| Compound | Symmetry | Method | Result |
|---|---|---|---|
| RhCsS2 | R-3m | r²SCAN | lowest zone-center optical phonon frequency (negative if imaginary) 66.44 1/cm; lattice thermal conductivity (κ_xx + κ_yy + κ_zz)/3 at 300 K 7.481 W/m·K; κ_L (⊥ c, 300 K) 9.885 W/m·K; c-axis lattice thermal conductivity at 300 K 2.672 W/m·K; orientation-averaged phonon thermal conductivity at 300 K for isotopically pure material 7.517 W/m·K |
| SnAl2Zn2 | I4/mmm | r²SCAN | abs. cross section per particle volume (small sphere in water, 400–700 nm) 5.0 μm²/μm³; abs. cross section per particle volume (small sphere in water, 700–1350 nm) 1.9 μm²/μm³ |